Calculated properties

When pyrite-type ruthenium disulfide (Pa-3, cubic) is calculated with PBEsol, the cell volume V is 173.9 Å³, the number of atoms in the cell is 12 and the volume per atom is 14.49 Å³.